With r2SCAN+U, we obtain for rhombohedral La2NiMnO6 a valence band edge splitting ΔEv between spin channels of 0.61 eV and an energy of the other spin channel's band edge above the conduction band minimum of 1.02 eV.

With DFT-r2SCAN, we obtain for KCeP2S6 in P21/c a valence band edge splitting ΔEv between spin channels of 1.00 eV and an energy of the other spin channel's band edge above the conduction band minimum of 0.83 eV.

With r2SCAN+rVV10, we obtain for C20H28CoN4O12 in P-1 a valence band edge splitting ΔEv between spin channels of 0.30 eV and an energy of the other spin channel's band edge above the conduction band minimum of 0.17 eV.

Calculations on Co3OF5 in P-1 with r2SCAN+U yield a valence band edge splitting ΔEv between spin channels of 0.10 eV and an energy of the other spin channel's band edge above the conduction band minimum of 2.25 eV.

Calculations on K2VF5·H2O in C2/c with r2SCAN+U yield a valence band edge splitting ΔEv between spin channels of 3.24 eV and an energy of the other spin channel's band edge above the conduction band minimum of 1.25 eV.

Calculations on C24H24Cl2CuN8O10 in P-1 with r2SCAN+rVV10 yield a valence band edge splitting ΔEv between spin channels of 0.03 eV and an energy of the other spin channel's band edge above the conduction band minimum of 0.65 eV.

With r2SCAN+U, we obtain for LiCaMnF6 in C2/c a valence band edge splitting ΔEv between spin channels of 2.43 eV and an energy of the other spin channel's band edge above the conduction band minimum of 2.17 eV.

Calculations on C14H28CoN2O12 in P-1 with r2SCAN+U+rVV10 yield a valence band edge splitting ΔEv between spin channels of 0.12 eV and an energy of the other spin channel's band edge above the conduction band minimum of 0.02 eV.

With r2SCAN+rVV10, we obtain for Cs4Y3UTe8 in R-3m a valence band edge splitting ΔEv between spin channels of 1.30 eV and an energy of the other spin channel's band edge above the conduction band minimum of 0.09 eV.

With r2SCAN+rVV10, we obtain for Cs2KNp3S8 in R3m a valence band edge splitting ΔEv between spin channels of 0.60 eV and an energy of the other spin channel's band edge above the conduction band minimum of 1.01 eV.

Calculations on Ag2MnAuCl8 in P-1 with r2SCAN+U yield a valence band edge splitting ΔEv between spin channels of 0.10 eV and an energy of the other spin channel's band edge above the conduction band minimum of 0.32 eV.

With r2SCAN+U, we obtain for ZnNiFe4O8 in R3m a valence band edge splitting ΔEv between spin channels of 0.50 eV and an energy of the other spin channel's band edge above the conduction band minimum of 1.44 eV.

Calculations on Cs2LiNpI6 in R-3m with r2SCAN+U yield a valence band edge splitting ΔEv between spin channels of 0.60 eV and an energy of the other spin channel's band edge above the conduction band minimum of 0.79 eV.

Calculations on Ce2OBr3 in C2/m with r2SCAN+rVV10 yield a valence band edge splitting ΔEv between spin channels of 0.11 eV and an energy of the other spin channel's band edge above the conduction band minimum of 0.22 eV.

With r2SCAN+U, we obtain for CsMo(SO4)2 in P-3 a valence band edge splitting ΔEv between spin channels of 1.43 eV and an energy of the other spin channel's band edge above the conduction band minimum of 0.14 eV.

Calculations on Rb2NaUCl6 in P21/c with r2SCAN+U yield a valence band edge splitting ΔEv between spin channels of 3.40 eV and an energy of the other spin channel's band edge above the conduction band minimum of 0.14 eV.

With r2SCAN+U, we obtain for Sr12Mn6O23 in P-1 a valence band edge splitting ΔEv between spin channels of 0.06 eV and an energy of the other spin channel's band edge above the conduction band minimum of 0.61 eV.

Calculations on C22H22MnN8O6S2 in P-1 with r2SCAN+rVV10 yield a valence band edge splitting ΔEv between spin channels of 1.81 eV and an energy of the other spin channel's band edge above the conduction band minimum of 0.01 eV.

With r2SCAN+U, we obtain for Fe(SO4)2 in P1 a valence band edge splitting ΔEv between spin channels of 0.21 eV and an energy of the other spin channel's band edge above the conduction band minimum of 1.87 eV.

With r2SCAN+U, we obtain for LaNiTeO6 in C2 a valence band edge splitting ΔEv between spin channels of 0.66 eV and an energy of the other spin channel's band edge above the conduction band minimum of 1.62 eV.

With r2SCAN+rVV10, we obtain for CsNaPaBr6 in P-31c a valence band edge splitting ΔEv between spin channels of 2.48 eV and an energy of the other spin channel's band edge above the conduction band minimum of 0.42 eV.

With r2SCAN+U, we obtain for LiMoP2O7 in P21 a valence band edge splitting ΔEv between spin channels of 1.55 eV and an energy of the other spin channel's band edge above the conduction band minimum of 0.07 eV.

With r2SCAN+U, we obtain for RbBaMnO4 in Pnma a valence band edge splitting ΔEv between spin channels of 1.25 eV and an energy of the other spin channel's band edge above the conduction band minimum of 0.81 eV.

With DFT-r2SCAN, we obtain for Na2PuSe2S in C2/m a valence band edge splitting ΔEv between spin channels of 0.51 eV and an energy of the other spin channel's band edge above the conduction band minimum of 1.47 eV.